| Formula | Space group | Method | Remark | Result |
|---|---|---|---|---|
| tetragonal AlIrMn2 | P4/mmm, No. 123 | DFT-r2SCAN | - | magnetic moment 0.00 μB/formula unit |
| tetragonal Cr3N2 | I4/mmm, No. 139 | DFT-PBE | - | net moment 0.00 μB/formula unit |
| HgIn2Se4 | Fd-3m | r²SCAN+rVV10 | - | magnetic moment 0.00 μB/formula unit |
| monoclinic FeCaSi2O6 | C2/c, No. 15 | DFT-PBEsol | - | net magnetic moment 4.0 μB per formula unit |
| monoclinic CuKGeS3 | C2/c, No. 15 | DFT-r2SCAN | - | magnetic moment 0.00 μB per formula unit |
| trigonal Cu4SI2 | P-3m1, No. 164 | r²SCAN+D4 | - | net magnetic moment 0.00 μB/formula unit |
| tetragonal CdCaSi2As4 | I-4, No. 82 | DFT-r2SCAN | - | magnetic moment per formula unit 0.00 μB |
| monoclinic SnCd30Se22S10 | Cm, No. 8 | r²SCAN+rVV10 | - | magnetic moment 0.00 μB per formula unit |
| gaspéite (NiCO3) | - | optB88-vdW | - | magnetic moment 0.00 μB/formula unit |
| orthorhombic Ir2PdFeO6 | Cmmm, No. 65 | r²SCAN+U | - | net magnetic moment 2.33 μB per formula unit |
| K2EuSiSe5 | P21/c | PBE+D3 | in its own antiferromagnetic order | net moment 0.00 μB per formula unit |
| rhombohedral SnCsF3 | R3m, No. 160 | rev-vdW-DF2 | - | net magnetic moment 0.00 μB/formula unit |